DFT results

## Hf1 Si4 Ta4 Ti3 (space group Amm2, No. 38)
r2SCAN meta-GGA results
volume of the conventional unit cell: 405.0 Å³
number of atoms in the cell: 24
volume per atom: 16.87 Å³